Calculated properties

Task: estimate the GGA-PBEsol result for 3C-SiC [F4̄3m, cubic].
Answer: cell volume (Z = 4) 83.14 Å³

Q: What does r2SCAN+U give for tetragonal chromium niobium fluoride CrNbF₆ [I4/mmm, tetragonal]?
A: The cell volume is 275.0 Å³ and the number of formula units Z is 2.

Task: estimate the r²SCAN result for TiCo2Be [Fm-3m].
Answer: cell volume (16 atoms) 170.5 Å³

Q: What does PET-OMat (a learned potential that was trained on PBE), at its own relaxed structure and not DFT's give for tetragonal Sc-Au compound ScAu₂ [I4/mmm, tetragonal]?
A: The cell volume is 112.2 Å³ and the number of atoms in the cell is 6.

Q: What does HSE give for monoclinic In₂Al₂PAs₃ [Cm, monoclinic]?
A: The cell volume is 397.1 Å³ and the number of formula units Z is 2.

Task: estimate the SevenNet-l3i5 (machine-learned potential) result for monoclinic H₄FeO₂Cl₂ [C2/m, monoclinic] (remark: doubtful: it relaxed to a cell whose proportions differ from the given one's by over 8%).
Answer: cell volume (Z = 2) 238.6 Å³ and volume per atom 13.26 Å³

Q: What does HSEsol give for tetragonal Na₂HgGeTe₄ [I4̄2m, tetragonal]?
A: The cell volume is 464.6 Å³ and the number of atoms in the cell is 16.

Task: estimate the r²SCAN result for NaTa3N5 [Cmcm].
Answer: cell volume (36 atoms) 423.4 Å³